When monoclinic VCdBr4 (C2/m, monoclinic) is calculated with r²SCAN+U+rVV10, the calculated VBM–CBM gap is 2.43 eV.